Fe2AlVO6 (R3) by r2SCAN+U → conventional cell volume (hexagonal axes) 293.1 Å³, number of atoms in the cell 30, volume per atom 9.770 Å³
MnIrRhSn (Pmmm) by r2SCAN meta-GGA (remark: not the ground state) → conventional cell volume (Z = 1) 61.93 Å³
PtSi (P4/nmm) by MS1 → conventional cell volume 57.00 Å³, number of atoms in the cell 4
TiCuAl4 (Amm2) by SevenNet-l3i5 (machine-learned potential) → conventional cell volume 182.4 Å³, number of atoms in the cell 12
SrCaPCl (P3m1) by DFT-LDA → conventional cell volume 115.9 Å³, number of formula units Z 1
B4N3P (Amm2) by r2SCAN meta-GGA → conventional cell volume 117.6 Å³, number of atoms in the cell 16
La2CoPt3Ge4 (P-4m2) by r2SCAN meta-GGA → conventional cell volume (Z = 1) 190.7 Å³
CsThHf4Zr4N10 (P-3m1) by r2SCAN meta-GGA → conventional cell volume 267.2 Å³, number of formula units Z 1
BiMn2O6 (P-31m) by r2SCAN+U → conventional cell volume (18 atoms) 200.3 Å³
Ga2Se2Te (I4_1md) by DFT (PBEsol) → conventional cell volume (Z = 4) 566.1 Å³
Rb2SrPb2Se4 (C2/m) by r2SCAN meta-GGA → conventional cell volume (Z = 2) 630.0 Å³, volume per atom 35.00 Å³
ZrNiSi2 (P4/nmm) by r2SCAN-L → conventional cell volume 122.1 Å³, number of atoms in the cell 8
Sc2PSe (Pmmn) by PET-OMAD-S (machine-learned potential) → conventional cell volume (Z = 2) 151.4 Å³
Cs2NaAsBr2Cl4 (I4/mmm) by r2SCAN meta-GGA → conventional cell volume (20 atoms) 619.5 Å³
cubic LuH2 by DFT (PBEsol) → conventional cell volume (Z = 4) 121.9 Å³
Cs2LiCuTe2 (P-4m2) by HSE06+D3 → conventional cell volume (6 atoms) 181.8 Å³